Compound	Symmetry	Method	Result
CdLi2S4Sn	C2221	r2SCAN+rVV10	unit-cell volume 753.0 Å³; number of atoms in the cell 32
CdSe5Zn4	Cm	DFT (PBEsol)	volume of the conventional unit cell 468.1 Å³; number of formula units Z 2
MnP-type molybdenum monoarsenide	-	DFT (PBEsol)	conventional cell volume (8 atoms) 127.2 Å³
Fe5Pd3	C2/m	DFT (r2SCAN)	cell volume V (Z = 4) 425.9 Å³
Ge2Pt2U	P4/nmm	DFT (PBEsol)	cell volume V (Z = 2) 180.6 Å³
CuSn3Ti5	P63/mcm	DFT (PBEsol)	volume of the conventional unit cell 311.8 Å³; number of atoms in the cell 18
Ag6ZnAl	P-6m2	DFT (r2SCAN)	unit cell volume 132.2 Å³; number of formula units Z 1; volume per atom 16.53 Å³
calcium hexaboride (CaB6)	Pm-3m	MACE-MPA-0+D3(BJ) (machine-learned potential)	unit-cell volume (Z = 1) 68.79 Å³
Bi2Mg15Te12	R-3	r2SCAN+rVV10	conventional cell volume (hexagonal axes, 87 atoms) 2829 Å³; volume per atom 32.52 Å³
MgO8Zn7	Pm	rigid-ion Morse (force field)	volume of the conventional unit cell 186.9 Å³; number of formula units Z 1
At3Br5Hg4	Cm	PET-MAD-S 1.6+D3(BJ) (machine-learned potential)	unit cell volume 861.2 Å³; number of atoms in the cell 24
AlInMgO4	R3m	DFT (r2SCAN)	volume of the unit cell (hexagonal axes) 234.0 Å³; number of atoms in the cell 21
Ag2Al3CuW2	P4mm	DFT (PBEsol)	unit cell volume (Z = 1) 119.8 Å³
ordered Hf0.5Ti0.5O2	Cmmm	DFT (PBEsol)	volume of the unit cell 136.1 Å³; number of atoms in the cell 12
MgLaPtIn3	Pmma	MACE-MPA-0 (machine-learned potential)	unit cell volume (12 atoms) 285.0 Å³; volume per atom 23.75 Å³
C14H18N4O12Zn	P-1	r2SCAN+rVV10	cell volume V 437.6 Å³; number of formula units Z 1